AlF₃ (aluminium trifluoride) (space group Pm3̄m) / DFT (PBEsol) / unit cell volume 46.97 Å³ / number of formula units Z 1